DFT results

DFT-r2SCAN gives D023-ZrGa3 (remark: without LO-TO splitting) a highest phonon wavenumber at q = 0 (without LO–TO splitting) of 244 cm-1.

r2SCAN+D4 predicts that Ge2Te3 (P-31m) has a G of 13 GPa and a Young's modulus of 33 GPa.

DFT-r2SCAN predicts that Hf2CN4 (P-3m1) has a unit-cell parameter a of 3.504 Å, a cell length c of 8.025 Å, a theoretical density of 8.271 g/cm3 and an average nearest-neighbor distance of 1.713 Å.

HSE06 with spin–orbit coupling predicts that free holes in sillimanite (Al2SiO5) has a thermoelectric power (TEP) at 600 K with doping of 1e+18 per cubic centimetre of 803 μV/K, a thermoelectric power (TEP) at 600 K with doping of 1e+19 per cubic centimetre of 605 μV/K, a thermoelectric power (TEP) at 600 K with doping of 1e+20 per cubic centimetre of 407 μV/K and a thermoelectric power (TEP) at 600 K with doping of 1e+21 per cubic centimetre of 213 μV/K.

DFT-r2SCAN gives Cu2CdSiTe2Se2 (C2) a cell volume per atom of 25 Å3/atom.

DFT-r2SCAN predicts that ZnPd2PtO6 (Cmmm) (at 300 K) has a 50% quantile of the κL-weighted phonon frequency distribution of 66 cm-1 and a 90% quantile of the κL-weighted phonon frequency distribution of 257 cm-1.

HSE06 with spin–orbit coupling predicts that In0.375Al0.625N/In0.1875Ga0.8125N on In0.1875Ga0.8125N(10−10) has a calculated energy gap of In0.375Al0.625N of 2.841 eV and a calculated energy gap of In0.1875Ga0.8125N of 2.399 eV.

DFT-r2SCAN predicts that NiGe4 (P3_121) (-1% biaxial strain in the (0001) plane) has a cell volume per atom of 16 Å3/atom.

DFT-r2SCAN predicts that YMg4Pd2 (P4_2/mnm) has an absorption cross section per unit volume of a small sphere in water from 400 to 700 nm of 28 μm²/μm³ and an absorption cross section per unit volume of a small sphere in water from 700 to 1350 nm of 2.8 μm²/μm³.

r2SCAN+rVV10 predicts that zinc tin oxide glass (Sn/(Zn+Sn) = 0.42) (remark: a learned potential made the glass; this method failed its lab check; its conductivities tend to be low) has an AF thermal conductivity at 100 K of 0.459 W/m-K, an AF thermal conductivity at 150 K of 0.604 W/m-K, an AF thermal conductivity at 200 K of 0.703 W/m-K, an AF thermal conductivity at 250 K of 0.770 W/m-K, an AF thermal conductivity at 400 K of 0.874 W/m-K and an AF thermal conductivity at 500 K of 0.904 W/m-K.

DFT-r2SCAN predicts that the Ta3Al(2 1 1) surface (Pm-3n) has an E_surf of 2.3 J/m^2.

r2SCAN+rVV10 gives C16H21ClNRu (P-1) an electron effective mass along an axis tilted 9 degrees from [01−1] of 32 mₑ.

DFT-PBEsol gives Ba2LaRuO6 (P-1) (remark: not the ground state) a lowest Γ-point phonon frequency excluding acoustic modes (imaginary reported as negative) of 53.09 cm-1.

DFT-HSE06 gives the CuScSnSeS2(1 0 0) surface (Cmcm) (outermost layer CuScSnSeS2, subsurface CuScSnSeS2, from the bulk band edges) an E_vac − E_VBM of 5.3 eV.

DFT-r2SCAN predicts that CaYRh6B4 (Pmmm) has an EFG Vzz (Ca) of 5.11 ×10²¹ V/m², an asymmetry parameter of the electric field gradient at Ca of 0.08, a size of the Ca NMR quadrupolar coupling CQ of 5.05 MHz, a highest nuclear quadrupole resonance frequency of calcium of 1.08 MHz, an EFG Vzz (Y) of 11.8 ×10²¹ V/m² and an asymmetry parameter of the electric field gradient at Y of 0.08.

PBE0 predicts that NaPuCO5 (P6_3/mmc) has a calculated band-gap energy of 5.2 eV.

r2SCAN with HSE06 band edges predicts that the point defect V_O in Lu3ScO6 (R-3) (site 18f at 0.03 0.21 0.4) has a zero-phonon energy for electron capture at a centre of charge +2 of 3.03 eV, a structural relaxation energy after a defect of charge +2 captures an electron of 0.98 eV, an average vibrational quantum for electron capture by a centre of charge +2 of 48 meV, a lower bound to the Huang-Rhys S factor for electron capture at a centre in charge state +2 of 20.6, a classical electron capture barrier ΔEb (initial charge +2) of 1.07 eV and an emission maximum assuming radiative electron capture by a center of charge +2 of 2.05 eV.

r2SCAN with HSE06 band edges gives the point defect V_N in Ca3AlN3 (P2_1/c) (site 4e at 0.34 0.07 0.68, in the growth that favours it most) a defect formation enthalpy with the Fermi energy at midgap of 1.34 eV.

DFT-r2SCAN gives Nb2MoIr (P4/mmm) a CIELAB lightness of 84, a CIELAB a* of 2, a CIELAB b* (+ yellow, − blue) of 5 and a colour coordinate C* (CIELAB) of 6.

DFT-HSE06 predicts that the InAl2P2Sb(11-20) surface (P3m1) (6.1 Å film) has a calculated band-gap energy of 0.7 eV.

GFN1-xTB (tight binding) predicts that Ga5P2As3 (I-4m2) (remark: without LO-TO splitting) has a highest phonon wavenumber at q = 0 (without LO–TO splitting) of 321 cm-1.

r2SCAN+rVV10 gives Pt2Bi3Sb (P2_1) (remark: metallic, and in good metals electrons carry most of the heat) a ratio of bulk to shear moduli (K/G) of 2.43, a longitudinal wave velocity of 3.53 km/s, a transverse wave speed cT of 1.82 km/s, an average speed of sound of 2.04 km/s, a Debye temperature of 208 K and a κ_min of 0.47 W/m-K.

r2SCAN+rVV10 with HSE06 band edges gives the InN(11-20) (P6_3mc)/ZnAl2Te4(100) (I-4) heterointerface a valence band lineup (InN measured from ZnAl2Te4) of 0.800 eV and a conduction band lineup (InN measured from ZnAl2Te4) of -0.712 eV.

DFT-PBEsol predicts that Lu3Sb2S (P-3m1) has a lowest Γ-point phonon frequency excluding acoustic modes (imaginary reported as negative) of 72.63 cm-1, an e-ph resistivity at room temperature (I ∥ ab) of 28.41 micro-ohm cm, a phonon resistivity ρph parallel to c at room temperature of 55.87 micro-ohm cm, an EPC constant λ of 0.334 and an electron mean free path at room temperature of 7.828 nm.